| Compound | Space group | Method | Result |
|---|---|---|---|
| C7H8N4Te | P21 | HSE06+D3(BJ) | unit cell volume (Z = 2) 440.6 Å³ |
| silicon(IV) oxide (SiO2) | Pna21 | PBEsol | volume of the unit cell (12 atoms) 180.7 Å³ |